First-principles data

DFT (r2SCAN) predicts that TaFeNi14 (P4/mmm, no. 123) has a μ_Ta of -0.12 μ_B and a μ_Fe of 3.28 μ_B. DFT (r2SCAN) predicts that HfPd5Ag2 (I4/mmm, no. 139) has an E_form of -0.49 eV/atom.